{"compound": "Hf2Pd9Sn", "space_group": "P4/mmm", "method": "r2SCAN", "density of states at the Fermi energy [per eV per atom]": 0.16}
{"compound": "Al2V3O6(10-1) slab", "space_group": "C2/m", "method": "r²SCAN+U", "surface ionization potential [eV]": 2.48}
{"compound": "thortveitite-type In2Ge2O7", "space_group": "C2/m", "method": "r²SCAN's bands fitted to HSE06's (with spin-orbit coupling)", "E_CBM − E_VBM of the bands used (HSE06+SOC) [eV]": 3.89}
{"compound": "TlSb2Cl7", "space_group": "P-1", "method": "r²SCAN+rVV10", "enthalpy of formation [eV/atom]": -1.13}
{"compound": "Zr6Co2Zn", "space_group": "Immm", "method": "r2SCAN", "density of states at the Fermi energy [per eV per atom]": 0.99}
{"compound": "Au(111) in contact with In2O3(11−20) (corundum type)", "method": "r²SCAN+rVV10 with HSE06 band edges", "electron barrier height [eV]": -0.08}
{"compound": "B2 MnNi", "space_group": "Pm-3m", "system": "(100) surface, ending in Mn over Ni and, on the other side, ending in Ni over Mn", "method": "r2SCAN", "mean specific surface energy [J m-2]": 2.16, "azimuthally averaged mean surface stress (tensile > 0) [N/m]": 1.4}
{"compound": "C7H14AgF3O3S4Si", "space_group": "P21", "method": "r²SCAN+rVV10", "formation energy relative to the convex hull [meV atom⁻¹]": 321, "cohesive energy Ec [eV/atom]": 4.07, "theoretical density [g/cm³]": 2.09}
{"compound": "olivine-type Mg2GeSe4", "method": "r2SCAN", "1D u_rms(Mg) at 0 K [Å]": 0.063, "1D u_rms(Ge) at 0 K [Å]": 0.041, "1D u_rms(Se) at 0 K [Å]": 0.044}
{"compound": "Mn2GaCr3Se8", "space_group": "R-3m", "method": "r2SCAN", "effective mass of electrons in the (001) plane [m_e]": 0.29, "electron effective mass along [001] [m_e]": 0.35}
{"compound": "Mg5Ta3N8", "space_group": "R-3m", "method": "r2SCAN", "R(450 nm) [%]": 25, "R(550 nm) [%]": 21, "R(633 nm) [%]": 17, "R(650 nm) [%]": 16}
{"compound": "Cu3Au-type Mn3Ge", "expt.": "Mn3Ge (D0_22, I4/mmm): saturation moment per atom 0.23 μB (298 K, composition Mn3.4Ge)", "method": "MS-PBEl", "net magnetic moment μ [Bohr magnetons per atom]": 1.74}
{"compound": "CaMg2Sb2(0001) [P-3m1]/TmN(100) [Fm-3m]", "method": "r²SCAN+rVV10", "work of separation W_sep [J m-2]": 0.891, "shortest interfacial contact distance [Å]": 2.16, "interface dipole potential step ΔV [eV]": 0.751}
{"compound": "In4SSe", "space_group": "C2/m", "system": "+2% (001) biaxial strain", "method": "PBEsol", "min. optical phonon freq. at Γ (imag. as negative) [cm^-1]": 37.78}
{"compound": "Cs3ScSb2", "space_group": "Ibam", "method": "r²SCAN+rVV10", "hole eff. mass (c direction) [m_e]": 0.43, "a-axis hole mass mh,a [m_e]": 0.51, "b-axis hole mass mh,b [m_e]": 9.4}
{"compound": "MgTiPd2Bi2", "space_group": "I-42d", "method": "r2SCAN", "per-atom electron population of the occupied Ti(3d) states": 2.7, "DOS-weighted average of E − E_VBM over occupied Ti 3d states [eV]": -1.92, "per-atom electron population of the occupied Pd(4d) states": 9.3, "DOS-weighted average of E − E_VBM over occupied Pd 4d states [eV]": -3.95, "per-atom electron population of the occupied Bi(6s) states": 1.7, "DOS-weighted average of E − E_VBM over occupied Bi 6s states [eV]": -11.60}